When Sr3P4 (Fdd2) is calculated with DFT-HSE06, the calculated band gap is 1.49 eV.